Calculated properties

With DFT (LDA), we obtain for LaCaNi4In2 in P-6m2, hexagonal a volume of the conventional unit cell (8 atoms) of 147.9 Å³.
With rVV10, we obtain for pyrochlore Y2Ti2O7 a volume of the unit cell of 1060 Å³, a number of formula units Z of 8 and a volume per atom of 12.04 Å³.
With r2SCAN+rVV10, we obtain for ordered chalcopyrite ZnSnP2 a unit-cell volume of 357.8 Å³, a number of formula units Z of 4 and a volume per atom of 22.36 Å³.
Calculations on Mg4ZnS5 in R3m, rhombohedral with optB88-vdW yield a unit cell volume (hexagonal axes) of 686.4 Å³ and a number of formula units Z of 3.
With DFT-HSE06, we obtain for vacancy-ordered double perovskite Cs2TeI6 a volume of the conventional unit cell of 1723 Å³, a number of atoms in the cell of 36 and a volume per atom of 47.85 Å³.
With DFT-r2SCAN, we obtain for ordered Mg1.5Zn0.5GeO4 in P-3m1, trigonal a unit-cell volume of 153.7 Å³, a number of atoms in the cell of 14 and a volume per atom of 10.98 Å³.
With SCAN, we obtain for Os2B3 in P6_3/mmc, hexagonal a cell volume of 94.59 Å³ and a number of atoms in the cell of 10.
Calculations on rock-salt KCl in Fm-3m, cubic with SCAN yield a unit-cell volume (8 atoms) of 242.8 Å³ and a volume per atom of 30.34 Å³.
With DFT-r2SCAN, we obtain for Pd3InAl2 in P4/mmm, tetragonal a volume of the conventional unit cell of 91.80 Å³ and a number of formula units Z of 1.
Calculations on Zr2Nb2VN5 in P3m1 with MS-PBEl yield a unit-cell volume of 109.8 Å³ and a number of atoms in the cell of 10.
With DFT (LDA), we obtain for Rb2Po in I4/mmm, tetragonal a volume of the conventional unit cell (6 atoms) of 306.0 Å³.
With DFT-r2SCAN, we obtain for Sn4Si in P2/m, monoclinic a unit cell volume of 2567 Å³ and a number of formula units Z of 16.
With HISS, we obtain for W in Pm-3n a volume of the unit cell of 127.5 Å³, a number of atoms in the cell of 8 and a volume per atom of 15.94 Å³.
Calculations on Cu6MgOF11 in P1, triclinic with DFT-r2SCAN yield a conventional cell volume of 220.8 Å³ and a number of atoms in the cell of 19.
Calculations on Sc2RuBiO6 in R3, rhombohedral with DFT-PBE yield a cell volume V (hexagonal axes) of 383.5 Å³ and a number of atoms in the cell of 30.
With DFT-PBEsol, we obtain for ordered Zn0.25Cd0.75S0.5Se0.5 in R3m, rhombohedral a cell volume (hexagonal axes, 24 atoms) of 478.7 Å³.
With PET-OMAD-S (machine-learned potential), we obtain for Hg4TeS3 in P-43m a volume of the unit cell of 220.3 Å³, a number of formula units Z of 1 and a volume per atom of 27.53 Å³.
With DFT-HSE06, we obtain for orthorhombic perovskite SrPbO3 a volume of the conventional unit cell (Z = 4) of 291.2 Å³ and a volume per atom of 14.56 Å³.
Calculations on ilmenite-type TiSnO3 in R-3 with r2SCAN+U+rVV10 yield a cell volume V (hexagonal axes, Z = 6) of 457.2 Å³.
With DFT-r2SCAN, we obtain for Sc5O in C2/c, monoclinic a cell volume V of 489.1 Å³, a number of atoms in the cell of 24 and a volume per atom of 20.38 Å³.
Calculations on TaZrN in P4/nmm, tetragonal with DFT-PBEsol yield a cell volume V of 86.81 Å³, a number of atoms in the cell of 6 and a volume per atom of 14.47 Å³.
With SevenNet-0 (machine-learned potential), we obtain for KLaTi2O6 in Cm, monoclinic a volume of the unit cell of 246.7 Å³ and a number of formula units Z of 2.
With DFT-PBEsol, we obtain for Ag3NbSe4 in P-43m a volume of the conventional unit cell of 225.3 Å³ and a number of atoms in the cell of 8.
Calculations on YRh4Ag in F-43m, cubic with DFT-r2SCAN yield a unit-cell volume of 400.1 Å³ and a number of atoms in the cell of 24.
With r2SCAN+rVV10, we obtain for NaCaTa2N4 in R-3m, rhombohedral a conventional cell volume (hexagonal axes, 24 atoms) of 284.2 Å³.
Calculations on CoNiB2 in Pmn2_1, orthorhombic with DFT-PBEsol yield a volume of the conventional unit cell of 61.60 Å³ and a number of formula units Z of 2.
Calculations on C16H16N2O2 in P-1, triclinic with r2SCAN+rVV10 yield a cell volume (36 atoms) of 315.4 Å³.
Calculations on Cs4Mn3F12 in I4/mmm, tetragonal with r2SCAN+U yield a cell volume of 688.6 Å³ and a number of formula units Z of 2.
With MACE-MPA-0 (machine-learned potential), we obtain for CaPd2PSb in I4mm a cell volume V (10 atoms) of 199.7 Å³.
Calculations on Ga2BAs2Sb in Imm2, orthorhombic with r2SCAN-L yield a unit cell volume (12 atoms) of 255.5 Å³.
Calculations on TiPt2Al in Fm-3m, cubic with EAM (force field) yield a conventional cell volume (Z = 4) of 260.2 Å³.
With DFT-HSE06, we obtain for LiGeBO4 in I-4, tetragonal a cell volume (14 atoms) of 140.1 Å³ and a volume per atom of 10.01 Å³.